Simulation summary

- NiLi2Si2 (I41/amd, #141), temperature: 300: Boltzmann equation in r2SCAN average relative linewidth ⟨Γ/ω⟩ at 300 K from the r2SCAN phonon Boltzmann equation 2.07 %, wave-like tunneling fraction of the lattice thermal conductivity at 300 K from the Boltzmann transport equation with r2SCAN 8.76 %